Computed values

RbLiBr2 [No. 71], at 6 GPa | r2SCAN meta-GGA | calculated band gap Eg: 5.16 eV
Pb3Hg2SSe4 [R3m] | r2SCAN meta-GGA | mass per unit volume: 6.640 g cm⁻³ | average distance from each atom to its closest neighbor: 2.765 Å | a: 4.355 Å | lattice constant c: 62.62 Å | average nearest-neighbor distance at the 4-coordinate Pb site: 2.945 Å